Calculated properties

- SrCrTiO6 (space group P-1): PET-MAD, harmonic, on a structure that the potential relaxed and DFT didn't MLIP ratio of the top to the bottom of the first phonon gap (1 if gapless) 1.02, vibrational zero-point energy calculated with a machine learning force field 70.5 meV atom⁻¹, vibrational contribution to the entropy at T = 298 K (ML potential) 187.2 J/(mol K)
- CsNa3TiS4 (space group P-43m): a learned potential, harmonic, on a structure that the potential relaxed and DFT didn't MLIP ratio of the top to the bottom of the first phonon gap (1 if gapless) 1.3, vibrational zero-point energy calculated with a machine learning force field 34.4 meV atom⁻¹, vibrational contribution to the entropy at T = 298 K (ML potential) 319.5 J/(mol K)
- Ir3Cu5 (space group P4/nmm): PET-MAD, harmonic, on a structure that the potential relaxed and DFT didn't MLIP ratio of the top to the bottom of the first phonon gap (1 if gapless) 1, vibrational zero-point energy calculated with a machine learning force field 28.2 meV atom⁻¹, vibrational contribution to the entropy at T = 298 K (ML potential) 278.4 J/(mol K)
- NiGa2Sb3 (space group P3m1): PET-MAD, harmonic, on a structure that the potential relaxed and DFT didn't MLIP ratio of the top to the bottom of the first phonon gap (1 if gapless) 1.04, vibrational zero-point energy calculated with a machine learning force field 26.4 meV atom⁻¹, vibrational contribution to the entropy at T = 298 K (ML potential) 231.6 J/(mol K)
- CuMo2O7 (space group P-1): a learned potential, harmonic, on a structure that the potential relaxed and DFT didn't MLIP ratio of the top to the bottom of the first phonon gap (1 if gapless) 1.02, vibrational zero-point energy calculated with a machine learning force field 73.0 meV atom⁻¹, vibrational contribution to the entropy at T = 298 K (ML potential) 195 J/(mol K)
- ZnNiMnO4 (space group P4_322): a learned potential, harmonic, on a structure that the potential relaxed and DFT didn't MLIP ratio of the top to the bottom of the first phonon gap (1 if gapless) 1, vibrational zero-point energy calculated with a machine learning force field 72.2 meV atom⁻¹, vibrational contribution to the entropy at T = 298 K (ML potential) 114.8 J/(mol K)
- Ni2Sb2Te5 (space group Cm): PET-MAD, harmonic, on a structure that the potential relaxed and DFT didn't MLIP ratio of the top to the bottom of the first phonon gap (1 if gapless) 1.24, vibrational zero-point energy calculated with a machine learning force field 21.0 meV atom⁻¹, vibrational contribution to the entropy at T = 298 K (ML potential) 393.3 J/(mol K)
- Zr3TiN5 (space group Cmcm): PET-MAD, harmonic, on a structure that the potential relaxed and DFT didn't MLIP ratio of the top to the bottom of the first phonon gap (1 if gapless) 1, vibrational zero-point energy calculated with a machine learning force field 67.8 meV atom⁻¹, vibrational contribution to the entropy at T = 298 K (ML potential) 157.5 J/(mol K)
- Fe2TiO5 (space group Cmcm): a learned potential, harmonic, on a structure that the potential relaxed and DFT didn't MLIP ratio of the top to the bottom of the first phonon gap (1 if gapless) 1, vibrational zero-point energy calculated with a machine learning force field 70.1 meV atom⁻¹, vibrational contribution to the entropy at T = 298 K (ML potential) 137.6 J/(mol K) [experiment: standard entropy = 37.4 cal/(mol K) (298 K)]
- Ag3ZnIn (space group P2_13): a learned potential, harmonic, on a structure that the potential relaxed and DFT didn't MLIP ratio of the top to the bottom of the first phonon gap (1 if gapless) 1, vibrational zero-point energy calculated with a machine learning force field 20.0 meV atom⁻¹, vibrational contribution to the entropy at T = 298 K (ML potential) 221.0 J/(mol K)
- NiW2O6 (space group P4_2/mnm): PET-OMat, harmonic, on a structure that the potential relaxed and DFT didn't MLIP ratio of the top to the bottom of the first phonon gap (1 if gapless) 1.03, vibrational zero-point energy calculated with a machine learning force field 69.0 meV atom⁻¹, vibrational contribution to the entropy at T = 298 K (ML potential) 166.5 J/(mol K)
- BiAlRuTe5 (space group Pmn2_1): PET-MAD, harmonic, on a structure that the potential relaxed and DFT didn't MLIP ratio of the top to the bottom of the first phonon gap (1 if gapless) 1, vibrational zero-point energy calculated with a machine learning force field 25.1 meV atom⁻¹, vibrational contribution to the entropy at T = 298 K (ML potential) 327.2 J/(mol K)
- Na4Cu2TiSnO8 (space group P-1): a learned potential, harmonic, on a structure that the potential relaxed and DFT didn't MLIP ratio of the top to the bottom of the first phonon gap (1 if gapless) 1, vibrational zero-point energy calculated with a machine learning force field 60.8 meV atom⁻¹, vibrational contribution to the entropy at T = 298 K (ML potential) 310 J/(mol K)
- LaGaN2 (space group Pna2_1): a learned potential, harmonic, on a structure that the potential relaxed and DFT didn't MLIP ratio of the top to the bottom of the first phonon gap (1 if gapless) 1.09, vibrational zero-point energy calculated with a machine learning force field 59.6 meV atom⁻¹, vibrational contribution to the entropy at T = 298 K (ML potential) 92.8 J/(mol K)
- NbSn2Bi (space group C2): a learned potential, harmonic, on a structure that the potential relaxed and DFT didn't MLIP ratio of the top to the bottom of the first phonon gap (1 if gapless) 1, vibrational zero-point energy calculated with a machine learning force field 22.0 meV atom⁻¹, vibrational contribution to the entropy at T = 298 K (ML potential) 175.6 J/(mol K)
- Nb2MoTe4 (space group P6_3/m): PET-MAD, harmonic, on a structure that the potential relaxed and DFT didn't MLIP ratio of the top to the bottom of the first phonon gap (1 if gapless) 1.03, vibrational zero-point energy calculated with a machine learning force field 27.3 meV atom⁻¹, vibrational contribution to the entropy at T = 298 K (ML potential) 258.3 J/(mol K)
- Y2Cu2MgS5 (space group Cmcm): PET-MAD, harmonic, on a structure that the potential relaxed and DFT didn't MLIP ratio of the top to the bottom of the first phonon gap (1 if gapless) 1, vibrational zero-point energy calculated with a machine learning force field 36.2 meV atom⁻¹, vibrational contribution to the entropy at T = 298 K (ML potential) 305 J/(mol K)
- YBiO (space group P4/nmm): PET-MAD, harmonic, on a structure that the potential relaxed and DFT didn't MLIP ratio of the top to the bottom of the first phonon gap (1 if gapless) 1.08, vibrational zero-point energy calculated with a machine learning force field 37.4 meV atom⁻¹, vibrational contribution to the entropy at T = 298 K (ML potential) 101.7 J/(mol K)
- HfZnSi2 (space group P4/nmm): a learned potential, harmonic, on a structure that the potential relaxed and DFT didn't MLIP ratio of the top to the bottom of the first phonon gap (1 if gapless) 1.02, vibrational zero-point energy calculated with a machine learning force field 39.4 meV atom⁻¹, vibrational contribution to the entropy at T = 298 K (ML potential) 112.8 J/(mol K)
- Na2TlCl3 (space group P-3m1): a learned potential, harmonic, on a structure that the potential relaxed and DFT didn't MLIP ratio of the top to the bottom of the first phonon gap (1 if gapless) 1, vibrational zero-point energy calculated with a machine learning force field 22.6 meV atom⁻¹, vibrational contribution to the entropy at T = 298 K (ML potential) 252.0 J/(mol K)
- Ba3HfSe5 (space group C2/c): PET-MAD, harmonic, on a structure that the potential relaxed and DFT didn't MLIP ratio of the top to the bottom of the first phonon gap (1 if gapless) 1, vibrational zero-point energy calculated with a machine learning force field 19.8 meV atom⁻¹, vibrational contribution to the entropy at T = 298 K (ML potential) 403.2 J/(mol K)
- CrSnF7 (space group C222_1): PET-OMat, harmonic, on a structure that the potential relaxed and DFT didn't MLIP ratio of the top to the bottom of the first phonon gap (1 if gapless) 1.04, vibrational zero-point energy calculated with a machine learning force field 54.2 meV atom⁻¹, vibrational contribution to the entropy at T = 298 K (ML potential) 212.4 J/(mol K)
- PdSi6 (space group Cmcm): PET-MAD, harmonic, on a structure that the potential relaxed and DFT didn't MLIP ratio of the top to the bottom of the first phonon gap (1 if gapless) 1, vibrational zero-point energy calculated with a machine learning force field 56.0 meV atom⁻¹, vibrational contribution to the entropy at T = 298 K (ML potential) 151.2 J/(mol K)
- Cu4SnO4 (space group Immm): PET-MAD, harmonic, on a structure that the potential relaxed and DFT didn't MLIP ratio of the top to the bottom of the first phonon gap (1 if gapless) 1.22, vibrational zero-point energy calculated with a machine learning force field 55.7 meV atom⁻¹, vibrational contribution to the entropy at T = 298 K (ML potential) 235.8 J/(mol K)
- MgSnTe2 (space group R-3m): a learned potential, harmonic, on a structure that the potential relaxed and DFT didn't MLIP ratio of the top to the bottom of the first phonon gap (1 if gapless) 1, vibrational zero-point energy calculated with a machine learning force field 19.3 meV atom⁻¹, vibrational contribution to the entropy at T = 298 K (ML potential) 181.6 J/(mol K)
- MgSi5 (space group P31m): PET-MAD, harmonic, on a structure that the potential relaxed and DFT didn't MLIP ratio of the top to the bottom of the first phonon gap (1 if gapless) 1, vibrational zero-point energy calculated with a machine learning force field 55.8 meV atom⁻¹, vibrational contribution to the entropy at T = 298 K (ML potential) 126.0 J/(mol K)
- YCuTeS (space group P3m1), element: Cu: a learned potential, harmonic, on a structure that the potential relaxed and DFT didn't MLIP ratio of the top to the bottom of the first phonon gap (1 if gapless) 1.19, vibrational zero-point energy calculated with a machine learning force field 28.1 meV atom⁻¹, vibrational contribution to the entropy at T = 298 K (ML potential) 150.4 J/(mol K), Cu phonon band center (MLIP) 115 1/cm, single-axis rms vibrational amplitude of copper at 298 K with a machine learning interatomic potential 0.139 angstrom
- La2YTa3O12 (space group C2/c): a learned potential, harmonic, on a structure that the potential relaxed and DFT didn't MLIP ratio of the top to the bottom of the first phonon gap (1 if gapless) 1, vibrational zero-point energy calculated with a machine learning force field 66.6 meV atom⁻¹, vibrational contribution to the entropy at T = 298 K (ML potential) 362 J/(mol K)
- PdAs2S4 (space group P2_1/c): PET-MAD, harmonic, on a structure that the potential relaxed and DFT didn't MLIP ratio of the top to the bottom of the first phonon gap (1 if gapless) 1.41, vibrational zero-point energy calculated with a machine learning force field 39.1 meV atom⁻¹, vibrational contribution to the entropy at T = 298 K (ML potential) 216.3 J/(mol K)
- Y3Si6N11 (space group P4bm): a learned potential, harmonic, on a structure that the potential relaxed and DFT didn't MLIP ratio of the top to the bottom of the first phonon gap (1 if gapless) 1.05, vibrational zero-point energy calculated with a machine learning force field 99.0 meV atom⁻¹, vibrational contribution to the entropy at T = 298 K (ML potential) 264 J/(mol K)
- Al2B5 (space group C2/m): PET-MAD, harmonic, on a structure that the potential relaxed and DFT didn't MLIP ratio of the top to the bottom of the first phonon gap (1 if gapless) 1, vibrational zero-point energy calculated with a machine learning force field 101.4 meV atom⁻¹, vibrational contribution to the entropy at T = 298 K (ML potential) 71.4 J/(mol K)
- Hf2(CN2)N2 (space group P-3m1): a learned potential, harmonic, on a structure that the potential relaxed and DFT didn't MLIP ratio of the top to the bottom of the first phonon gap (1 if gapless) 1.3, vibrational zero-point energy calculated with a machine learning force field 92.5 meV atom⁻¹, vibrational contribution to the entropy at T = 298 K (ML potential) 128.1 J/(mol K)